[DFT (r2SCAN)] HgZn2Si3As6 (Pna2_1): conventional cell volume = 1071 Å³, number of atoms in the cell = 48
[rev-vdW-DF2] marcasite-type FeSe2 (Pnnm): conventional cell volume (Z = 2) = 98.89 Å³
[DFT-PBEsol] wurtzite ZnTe (P6_3mc): conventional cell volume (4 atoms) = 111.8 Å³
[DFT (r2SCAN)] intermetallic Lu3RhPd2Ga3 (P-62m): conventional cell volume (Z = 1) = 166.0 Å³
[r2SCAN+rVV10] wurtzite MgSe: conventional cell volume (4 atoms) = 104.2 Å³, volume per atom = 26.05 Å³
[HSE06+D3] CuBe2GaSe4 (I-42m): conventional cell volume = 298.7 Å³, number of atoms in the cell = 16
[hybrid DFT (HSE06)] sodium copper zirconium sulfide Na2Cu2ZrS4 (C2/m): conventional cell volume (Z = 2) = 335.4 Å³
[hybrid DFT (HSE06)] magnesium cadmium mercury sulfide MgCdHgS3 (C222_1): conventional cell volume = 592.3 Å³, number of formula units Z = 4